Calculations on monoclinic Ti$_2$VO$_5$ in C2/c, #15 (temperature: 300) with DFT-HSE06 yield a share of the heat-carrying phonons' scattering that is by four-phonon collisions at 300 K by the Boltzmann equation in HSE06 of 5.0 % and a free path beyond which half of the heat is carried at 300 K by the Boltzmann equation in HSE06 of 49.9 nm.
Calculations on orthorhombic Ge$_2$Se in Cmmm, #65 (temperature: 300) with DFT-HSE06 yield a share of the heat-carrying phonons' scattering that is by four-phonon collisions at 300 K by the Boltzmann equation in HSE06 of 23.7 % and a free path beyond which half of the heat is carried at 300 K by the Boltzmann equation in HSE06 of 40.0 nm.
Calculations on triclinic CuSiF$_6$ (cupric hexafluorosilicate) in P$\bar{1}$, #2 (temperature: 300) with DFT-HSE06 yield a share of the heat-carrying phonons' scattering that is by four-phonon collisions at 300 K by the Boltzmann equation in HSE06 of 24.2 % and a free path beyond which half of the heat is carried at 300 K by the Boltzmann equation in HSE06 of 9.6 nm.
With HSE06+D3, we obtain for rhombohedral Sn$_3$Se$_4$ in R$\bar{3}$m, #166 (temperature: 300) a share of the heat-carrying phonons' scattering that is by four-phonon collisions at 300 K by the Boltzmann equation in HSE06 of 7.2 % and a free path beyond which half of the heat is carried at 300 K by the Boltzmann equation in HSE06 of 12.6 nm.